DFT results

When CoBiS3 (C2/m, #12) is calculated with r2SCAN+rVV10, the ⟨dNN⟩ (Bi site, 4-fold coordination) is 2.816 angstrom.